Compound & Symmetry & Method & Result \\
\hline
rhombohedral InBi$_{2}$TlO$_{6}$ & R3 & r2SCAN & field gradient Vzz (Tl) 21.6 ×10²¹ V/m²; field gradient's asymmetry (Tl) 0.00; field gradient Vzz (In) 6.45 ×10²¹ V/m²; field gradient's asymmetry (In) 0.00; quadrupole coupling size (In) 120 MHz; highest NQR line (In) 20.1 MHz \\
tetragonal Ru$_{4}$LaGe$_{6}$ & I-42m & r2SCAN & field gradient Vzz (La) 14.1 ×10²¹ V/m²; field gradient's asymmetry (La) 0.00; quadrupole coupling size (La) 70.2 MHz; highest NQR line (La) 15.0 MHz; field gradient Vzz (Ru) 5.16 ×10²¹ V/m²; field gradient's asymmetry (Ru) 0.87 \\